First-principles data

K₃Sb₂ (space group C2/c, monoclinic)
functional: r2SCAN+rVV10
distance to the convex hull: 26 meV atom⁻¹
E_coh per atom: 2.21 eV/atom
total DOS at the Fermi energy: 0.78 per eV per atom
bare Sommerfeld coefficient: 9.15 mJ/(mol K²)
ρ: 3.13 g/cm3
formation energy with SOC: -0.550 eV/atom